Computed values

| crystal | space group | system | method | remark | result |
|---|---|---|---|---|---|
| SrSnS3 | Pnma | N on S's site, site 4c at 0.47 0.25 0.1 | r²SCAN with HSE06 band edges | - | unpaired electron count at charge +1 0.00; unpaired electron count at charge 0 1; unpaired electron count at charge -1 0.00 |
| hexagonal Bi2Si3O9 | P63/m | carbon substituting for oxygen, site 12i at 0.08 0.66 0.61 | r²SCAN with HSE06 band edges | - | unpaired electron count at charge +4 0.00; unpaired electron count at charge +2 0.00; unpaired electron count at charge +1 1; unpaired electron count at charge -1 1; unpaired electron count at charge -2 0.00 |
| hexagonal CaCuSb | P63/mmc | vacant antimony site | r²SCAN with HSE06 band edges | further charges may be stable | unpaired electron count at charge -1 0.00; unpaired electron count at charge -2 1 |
| tetragonal aurous chloride (AuCl) | I41/amd | hydrogen interstitial defect | r²SCAN+rVV10 with HSE06 band edges | - | unpaired electron count at charge +1 0.00; unpaired electron count at charge 0 1; unpaired electron count at charge -1 0.00 |